Simulation summary

TiAl3 on diamond(110) / r²SCAN / interfacial energy γ: 3.39 J/m2
film of RhGe on AlN(0001) / r²SCAN / interfacial energy γ: 2.04 J/m2
VIr3 on BeTe(001) / r²SCAN / interfacial energy γ: 1.45 J/m2
film of Lu$_3$Si$_5$ on Si(001), with interfacial Au / r²SCAN / interfacial energy γ: 0.55 J/m2
film of Hf$_2$Ga on GaN(0001) / r²SCAN / interfacial energy γ: -3.08 J/m2
film of Mo on Ga$_2$AsSb(001) / r²SCAN / interfacial energy γ: 1.23 J/m2
film of YS on 3C-SiC(110) / r²SCAN / interfacial energy γ: 2.04 J/m2
Ta2AlC on AlGaN2(0001) / r²SCAN / interfacial energy γ: -1.74 J/m2